First-principles data

| Compound | Symmetry | Functional | Plasma frequency [eV] | vF,rms [×10⁵ m/s] | ρ·λ [×10⁻¹⁶ Ω m²] | Lowest Drude plasma frequency [eV] | max. plasma freq. [eV] | Resistivity–mean free path product along the best axis [×10⁻¹⁶ Ω m²] |
|---|---|---|---|---|---|---|---|---|
| ScMn2B2 | I4/mmm | r2SCAN | 3.79 | 3.90 | 13.9 | 2.32 | 4.34 | 10.6 |
| CaAg3Ga2 | Cmmm | r2SCAN | 5.99 | 8.77 | 13.2 | 5.07 | 6.44 | 11.2 |
| Au3Se5 | P1 | r²SCAN+rVV10 | 0.40 | 1.76 | 591 | 0.15 | 0.51 | 384 |
| C16H8Br4I3S12 | P-1 | r²SCAN+rVV10 | 0.73 | 1.68 | 162 | 0.06 | 1.19 | 63.5 |